Calculated properties

## orthorhombic CoF5Rb2 (space group No. 47)
r2SCAN+U results
per-atom electron population of the occupied Rb(4p) states: 6.0
mean energy of the filled rubidium 4p states measured from the valence band edge: -7.61 eV
per-atom electron population of the occupied Co(3d) states: 6.6
mean energy of the filled cobalt 3d states measured from the valence band edge: -4.35 eV
per-atom electron population of the occupied F(2p) states: 5.7
mean energy of the filled fluorine 2p states measured from the valence band edge: -2.01 eV

## rhombohedral AgI6LiPb2 (space group No. 146), external pressure of 4 GPa
r2SCAN results
lattice parameter along the a axis: 7.557 Å
lattice parameter c: 20.21 Å
theoretical density: 6.434 g/cm3
average distance from each atom to its closest neighbor: 2.920 Å
d_min(I–first shell): 2.836 Å
longest I bond length in the first coordination shell: 3.187 Å